Task: estimate the r2SCAN+rVV10 result for Cmcm Ta3N5(001) on P42/mnm ZnF2(100).
Answer: work of separation 0.85 J/m², shortest distance across 1.90 Å and interface dipole -0.66 eV

Q: What does r2SCAN+rVV10 give for C12H8ClN3OS (space group No. 2)?
A: The energy above hull is 325 meV/atom, the cohesive energy is 5.12 eV/atom and the density is 1.56 g/cm³.

Task: estimate the r2SCAN + SOC result for V5MnRu2 (space group No. 139).
Answer: magnetic anisotropy constant -0.089 MJ/m³ and magnetic anisotropy energy -0.0096 meV per magnetic atom

Q: What does DFT-r2SCAN give for TbRhO3 (space group Pnma) (remark: 4f levels left out)?
A: The energy above hull is 0.0 meV/atom and the density is 8.97 g/cm³.

Task: estimate the r2SCAN+rVV10 result for La6Ga2ON (space group No. 225).
Answer: electrons per atom (filled shells, Ga 4p) 2.2, band centre from the Fermi level (filled shells, Ga 4p) -1.20 eV, electrons per atom (filled shells, O 2p) 4.7, band centre from the Fermi level (filled shells, O 2p) -5.42 eV, electrons per atom (filled shells, N 2p) 3.8 and band centre from the Fermi level (filled shells, N 2p) -3.24 eV

Task: estimate the r2SCAN+rVV10 result for Ba2CuZn (space group No. 194).
Answer: elastic constant (C11) 30.1 GPa, elastic constant (C12) 22.0 GPa, elastic constant (C13) 7.9 GPa, elastic constant (C33) 19.6 GPa and elastic constant (C44) 3.3 GPa

Q: What does DFT-HSE06 give for YLiSSe (space group No. 35)?
A: The calculated smallest direct gap is 2.873 eV.

Q: What does r2SCAN and r2SCAN+rVV10 give for P (space group No. 10)?
A: The highest polar longitudinal frequency is 474 cm-1.

Q: What does DFT-r2SCAN give for BaAg6F12 (space group No. 166)?
A: The net magnetic moment is 0.00 μB per atom.

Task: estimate the DFT-r2SCAN result for Ag2Cr2AsS6 (space group No. 12).
Answer: energy above hull 38 meV/atom, cohesive energy 3.57 eV/atom and density 4.32 g/cm³

Q: What does DFT-r2SCAN give for Ti2NbTl (space group Cmcm)?
A: The density is 8.93 g/cm³, the energy above competing phases is 9 meV/atom, the cohesive energy is 4.52 eV/atom and the states at Fermi level is 0.98 per eV per atom.

Task: estimate the PET-OMat-S (machine-learned potential) result for PtMn (space group No. 166) (remark: not the ground state).
Answer: lowest optical phonon at the zone centre (negative if imaginary) 54.86 cm⁻¹

Task: estimate the r2SCAN+rVV10 result for Y10Bi3Sb3 (space group P-62m).
Answer: log moment slope with log volume 2.39 and hydrostatic bulk modulus 67.5 GPa

Q: What does DFT-r2SCAN give for GaB2P3 (space group P3m1) (at 16 GPa)?
A: The lowest optical phonon at the zone centre (negative if imaginary) is 101.4 cm⁻¹.

Q: What does DFT-r2SCAN give for Y2FeRh2Ir2B4 (space group No. 69)?
A: The formation energy is -0.69 eV per atom.

Task: estimate the r2SCAN with HSE06 band edges result for Zr on La's site in LaInS3 (space group Pnma) (in the growth that favours it most) (remark: further charges may be stable).
Answer: formation energy with Fermi level in mid gap 1.79 eV

Task: estimate the r2SCAN+rVV10 result for P42/nmc ZrO2(101) on R-3m Cs2O(0001).
Answer: work of separation 0.318 J/m², shortest distance across 3.21 Å and interface dipole 1.24 eV

Task: estimate the DFT-r2SCAN result for BaAlSn2 (space group No. 63).
Answer: colour CIELAB (L*) 77, colour CIELAB (a*) -1, colour CIELAB (b*) -2 and colour CIELAB (C*) 3

Q: What does r2SCAN+rVV10 give for K2AgYCl6 (space group P21/c)?
A: The mean Bader basin volume (K) is 20.9 Å³, the mean Bader basin volume (Ag) is 19.3 Å³, the mean Bader basin volume (Y) is 13.8 Å³ and the mean Bader basin volume (Cl) is 32.5 Å³.

Task: estimate the DFT-r2SCAN result for Ba8AuGe2 (space group No. 12).
Answer: hydrostatic bulk modulus 15.4 GPa

Task: estimate the HSE06 + SOC result for electrons as charge carriers in GeSi2As3 (space group No. 12).
Answer: Seebeck coefficient at 900 K (doping 1e+18 per cm³) -631 μV/K, Seebeck coefficient at 900 K (doping 1e+19 per cm³) -438 μV/K, Seebeck coefficient at 900 K (doping 1e+20 per cm³) -247 μV/K and Seebeck coefficient at 900 K (doping 1e+21 per cm³) -104 μV/K

Task: estimate the DFT (LDA) result for Pb4GeSi7 (space group No. 156) (remark: doubtful: the cell's symmetry or starting geometry may have kept it from a lower structure).
Answer: density of states within about 0.4 eV of the Fermi level 0.425 states/eV per atom

Task: estimate the DFT-r2SCAN result for the Sc3Mn2Ga6 (011) surface (space group No. 62).
Answer: adsorption energy of whole NH3 in r2SCAN -1.24 eV

Q: What does DFT-r2SCAN give for RbLiN2H4S2O6 (space group No. 2)?
A: The shear modulus is 11.7 GPa, the Young's modulus is 30.0 GPa, the Poisson ratio is 0.28, the density is 2.46 g/cm³, the hydrostatic bulk modulus is 21.9 GPa and the universal anisotropy index is 0.46.